First-principles data

Q: What does HSE06+D3 give for ordered W0.5Mo0.5S0.5Te0.5Se (Cm)?
A: The mean bond length at the Se site for 3-fold coordination is 2.514 angstrom and the mean bond length at the Te site for 3-fold coordination is 2.685 angstrom.